Computed values

[r2SCAN meta-GGA] tetragonal Fe₄Mn₆Hf₅ (space group I4₁/a, #88): site magnetic moment (max.) = 2.95 Bohr magnetons, magnetization = 0.60 T, magnitude of the spin polarisation P at the Fermi energy = 3 %, energy by which FM order is favored over the best competing order = -47 meV per magnetic atom
[r2SCAN meta-GGA] monoclinic Os₃Eu₂B₅ (space group C2, #5): site magnetic moment (max.) = 6.61 Bohr magnetons, magnetization = 0.00 T, magnitude of the spin polarisation P at the Fermi energy = 0.0 %, energy by which FM order is favored over the best competing order = -5 meV per magnetic atom